DFT results

* Ga4La2NiPt3 [P-4m2, No. 115], Ni_Pt^{×} (4-fold site), 30-atom cell: PBEsol density of states within about 0.4 eV of the Fermi level 0.690 states/eV per atom